| crystal | symmetry | system | functional | longest Bi–X distance (X = first-shell neighbor) [Å] | ε_zz (z normal to the (001) plane) [%] |
|---|---|---|---|---|---|
| bismuth niobate | Cmc21 | ε_biax = +1% in the (001) plane | DFT-r2SCAN | 2.837 | -0.732 |